{"formula": "Cs2Sb4O7", "sg": "P-1", "xc": "r²SCAN", "mean net atomic charge of Cs from Bader analysis [e]": 0.86, "mean net atomic charge of Sb from Bader analysis [e]": 1.86, "mean net atomic charge of O from Bader analysis [e]": -1.31}
{"formula": "La-Pd-Au compound La3PdAu3", "sg": "#44", "xc": "r²SCAN", "mean net atomic charge of La from Bader analysis [e]": 1.55, "mean net atomic charge of Pd from Bader analysis [e]": -0.92, "mean net atomic charge of Au from Bader analysis [e]": -1.25}
{"formula": "BaPt2GaSi (barium platinum gallium silicide)", "sg": "#129", "xc": "r²SCAN", "mean net atomic charge of Ba from Bader analysis [e]": 1.29, "mean net atomic charge of Pt from Bader analysis [e]": -1.22, "mean net atomic charge of Ga from Bader analysis [e]": 0.43, "mean net atomic charge of Si from Bader analysis [e]": 0.71}
{"formula": "Au14InGe (gold indium germanide)", "sg": "#38", "xc": "r²SCAN", "mean net atomic charge of Au from Bader analysis [e]": -0.09, "mean net atomic charge of In from Bader analysis [e]": 0.87, "mean net atomic charge of Ge from Bader analysis [e]": 0.33}
{"formula": "Cr2SeSCl2", "sg": "#25", "xc": "r2SCAN+rVV10", "mean net atomic charge of Cr from Bader analysis [e]": 1.43, "mean net atomic charge of Se from Bader analysis [e]": -0.75, "mean net atomic charge of S from Bader analysis [e]": -0.91, "mean net atomic charge of Cl from Bader analysis [e]": -0.60}
{"formula": "Y2RhSi2", "sg": "C2/m", "xc": "r²SCAN", "mean net atomic charge of Y from Bader analysis [e]": 1.58, "mean net atomic charge of Rh from Bader analysis [e]": -1.27, "mean net atomic charge of Si from Bader analysis [e]": -0.94}
{"formula": "NpSbBr6", "sg": "#5", "xc": "r2SCAN+rVV10", "mean net atomic charge of Np from Bader analysis [e]": 1.96, "mean net atomic charge of Sb from Bader analysis [e]": 1.42, "mean net atomic charge of Br from Bader analysis [e]": -0.56}
{"formula": "Hf4CAs2N", "sg": "P-3m1", "xc": "r²SCAN", "mean net atomic charge of Hf from Bader analysis [e]": 1.81, "mean net atomic charge of C from Bader analysis [e]": -2.24, "mean net atomic charge of As from Bader analysis [e]": -1.51, "mean net atomic charge of N from Bader analysis [e]": -2.00}
{"formula": "Ba3Sr2Au3", "sg": "Cm", "xc": "r²SCAN", "mean net atomic charge of Ba from Bader analysis [e]": 1.05, "mean net atomic charge of Sr from Bader analysis [e]": 1.07, "mean net atomic charge of Au from Bader analysis [e]": -1.77}
{"formula": "Tl3SmSb2Se6", "sg": "#12", "xc": "r2SCAN+rVV10", "mean net atomic charge of Tl from Bader analysis [e]": 0.55, "mean net atomic charge of Sm from Bader analysis [e]": 1.84, "mean net atomic charge of Sb from Bader analysis [e]": 1.05, "mean net atomic charge of Se from Bader analysis [e]": -0.93}
{"formula": "Cs5As2Cl2", "sg": "#64", "xc": "r2SCAN+rVV10", "mean net atomic charge of Cs from Bader analysis [e]": 0.75, "mean net atomic charge of As from Bader analysis [e]": -1.03, "mean net atomic charge of Cl from Bader analysis [e]": -0.86}
{"formula": "C11H12N4S2", "sg": "#2", "xc": "r2SCAN+rVV10", "mean net atomic charge of C from Bader analysis [e]": 0.18, "mean net atomic charge of H from Bader analysis [e]": 0.10, "mean net atomic charge of N from Bader analysis [e]": -0.82, "mean net atomic charge of S from Bader analysis [e]": 0.04}
{"formula": "V-Ir-Pd compound V2IrPd", "sg": "#123", "xc": "r²SCAN", "mean net atomic charge of V from Bader analysis [e]": 1.08, "mean net atomic charge of Ir from Bader analysis [e]": -1.24, "mean net atomic charge of Pd from Bader analysis [e]": -0.92}
{"formula": "SrCaSb2As2", "sg": "#6", "xc": "r2SCAN+rVV10", "mean net atomic charge of Sr from Bader analysis [e]": 1.40, "mean net atomic charge of Ca from Bader analysis [e]": 1.42, "mean net atomic charge of Sb from Bader analysis [e]": -0.54, "mean net atomic charge of As from Bader analysis [e]": -0.87}
{"formula": "SbNSe", "sg": "#14", "xc": "r2SCAN+rVV10", "mean net atomic charge of Sb from Bader analysis [e]": 0.65, "mean net atomic charge of N from Bader analysis [e]": -0.01, "mean net atomic charge of Se from Bader analysis [e]": -0.64}
{"formula": "Na2Sb2(C2O4)F6", "sg": "C2/c", "xc": "r²SCAN", "mean net atomic charge of Na from Bader analysis [e]": 0.91, "mean net atomic charge of Sb from Bader analysis [e]": 2.19, "mean net atomic charge of C from Bader analysis [e]": 1.75, "mean net atomic charge of O from Bader analysis [e]": -1.26, "mean net atomic charge of F from Bader analysis [e]": -0.77}